Computed values

Calculations on Ag3AlF6 (space group Fm-3m) with DFT (r2SCAN) yield a unit cell volume of 554.0 Å³ and a number of formula units Z of 4.